r²SCAN gives CsCuC2 (P42/mmc, tetragonal) an energy above hull of 265 meV/atom, a cohesive energy of 4.73 eV/atom and a density of 3.27 g/cm³. r²SCAN+rVV10 predicts that CuSO3 (C2/m) has an energy above hull of 148 meV/atom, a cohesive energy of 4.17 eV/atom and a density of 3.63 g/cm³. r²SCAN predicts that Ba3Si2 (Cmmm) has an energy above hull of 113 meV/atom, a cohesive energy of 3.46 eV/atom and a density of 4.15 g/cm³. r²SCAN+rVV10 predicts that C28H32N2O4S4 (P-1, triclinic) has an energy above hull of 188 meV/atom, a cohesive energy of 4.76 eV/atom and a density of 1.51 g/cm³. r²SCAN+rVV10 gives Cs2SrCeSe4 (P2/m, monoclinic) an energy above hull of 21 meV/atom, a cohesive energy of 4.22 eV/atom and a density of 4.82 g/cm³. r²SCAN+U gives NaScNp2O8 (Cmmm, orthorhombic) an energy above hull of 45 meV/atom and a density of 6.96 g/cm³. When Sr3P2 (phase not stated) is measured, the density is 2.68 g/cm³. r²SCAN+rVV10 gives Sr3P2 (P-3m1, trigonal) an energy above hull of 12 meV/atom, a cohesive energy of 3.84 eV/atom and a density of 3.55 g/cm³. r²SCAN gives TlSrVO4 (P212121, orthorhombic) an energy above hull of 0.0 meV/atom, a cohesive energy of 5.43 eV/atom, a density of 6.08 g/cm³ and a formation energy with spin-orbit coupling of -2.563 eV/atom. r²SCAN+rVV10 gives LiBa2AgP2 (P-6m2, hexagonal) an energy above hull of 1 meV/atom, a cohesive energy of 3.73 eV/atom and a density of 4.90 g/cm³. r²SCAN+U predicts that Sr2Cr2O7 (C2/m, monoclinic) has an energy above hull of 111 meV/atom and a density of 3.64 g/cm³. r²SCAN+rVV10 predicts that C16H17ClO (P-1, triclinic) has an energy above hull of 146 meV/atom, a cohesive energy of 4.90 eV/atom and a density of 1.43 g/cm³. r²SCAN predicts that Ba2MoO5 (Pna21, orthorhombic) has an energy above hull of 0.0 meV/atom, a cohesive energy of 5.81 eV/atom and a density of 6.04 g/cm³. r²SCAN+U+rVV10 predicts that SnV2Cl6 (C2/m, monoclinic) has an energy above hull of 61 meV/atom, a density of 3.26 g/cm³ and a formation energy with spin-orbit coupling of -1.398 eV/atom. r²SCAN+U gives Ra2CrNpO6 (Fm-3m, cubic) an energy above hull of 0.0 meV/atom and a density of 9.38 g/cm³. r²SCAN gives CaLaMgNbO6 (Cm) an energy above hull of 6 meV/atom, a cohesive energy of 6.43 eV/atom and a density of 5.29 g/cm³. r²SCAN+U gives CrV2O5 (Cc, monoclinic) an energy above hull of 0.0 meV/atom and a density of 4.78 g/cm³. r²SCAN+rVV10 gives C21H21NO (P1, triclinic) an energy above hull of 168 meV/atom, a cohesive energy of 5.02 eV/atom and a density of 1.30 g/cm³. r²SCAN gives Li2ZnSnO4 (Pc, monoclinic) an energy above hull of 69 meV/atom, a cohesive energy of 4.29 eV/atom, a density of 4.62 g/cm³ and a formation energy with spin-orbit coupling of -1.883 eV/atom. r²SCAN+U gives La4MnSi3O13 (P63, hexagonal) an energy above hull of 0.0 meV/atom and a density of 5.34 g/cm³. r²SCAN gives Na2PtRh2Se6 (C2/m, monoclinic) an energy above hull of 11 meV/atom, a cohesive energy of 3.81 eV/atom, a density of 6.21 g/cm³ and a formation energy with spin-orbit coupling of -0.731 eV/atom. r²SCAN gives Mg2VSbO6 (R3, rhombohedral) an energy above hull of 85 meV/atom, a cohesive energy of 5.20 eV/atom, a density of 5.00 g/cm³ and a formation energy with spin-orbit coupling of -2.425 eV/atom. In the lab, KCa(NH2)3 (P21/c) shows a density of 1.7 g/cm³ (single crystal, measured density). r²SCAN gives KCa(NH2)3 (P21/c, monoclinic) an energy above hull of 0.0 meV/atom, a cohesive energy of 3.44 eV/atom and a density of 1.75 g/cm³. r²SCAN predicts that BaPuV2O8 (C2/m, monoclinic) has an energy above hull of 26 meV/atom, a cohesive energy of 6.11 eV/atom, a density of 4.95 g/cm³ and a formation energy with spin-orbit coupling of -3.017 eV/atom. r²SCAN+rVV10 gives TlAgI2 (I4/mcm, tetragonal) an energy above hull of 0.0 meV/atom, a cohesive energy of 2.62 eV/atom, a density of 7.14 g/cm³ and a formation energy with spin-orbit coupling of -0.460 eV/atom. r²SCAN+rVV10 gives K3GdCl6 (R-3, rhombohedral) an energy above hull of 48 meV/atom, a cohesive energy of 3.95 eV/atom and a density of 2.51 g/cm³. r²SCAN predicts that CaMgS2 (P4/mmm, tetragonal) has an energy above hull of 80 meV/atom, a cohesive energy of 4.41 eV/atom and a density of 2.59 g/cm³. r²SCAN gives CaCoAs (P4/nmm, tetragonal) an energy above hull of 163 meV/atom, a cohesive energy of 3.92 eV/atom and a density of 5.08 g/cm³. r²SCAN gives Ba(OH)Br (P63mc, hexagonal) an energy above hull of 18 meV/atom, a cohesive energy of 4.33 eV/atom and a density of 4.09 g/cm³. r²SCAN+rVV10 gives SrSnCl4 (I-4m2, tetragonal) an energy above hull of 112 meV/atom, a cohesive energy of 3.74 eV/atom, a density of 2.81 g/cm³ and a formation energy with spin-orbit coupling of -1.962 eV/atom. r²SCAN gives CaAg2SnF8 (P2/m) an energy above hull of 77 meV/atom, a cohesive energy of 4.04 eV/atom, a density of 5.05 g/cm³ and a formation energy with spin-orbit coupling of -2.531 eV/atom. r²SCAN+rVV10 gives BaAlSbSe4 (P21/m, monoclinic) an energy above hull of 97 meV/atom, a cohesive energy of 3.93 eV/atom, a density of 4.84 g/cm³ and a formation energy with spin-orbit coupling of -1.130 eV/atom. r²SCAN gives Na3BrCl2 (P-3m1) an energy above hull of 6 meV/atom, a cohesive energy of 3.19 eV/atom and a density of 2.60 g/cm³.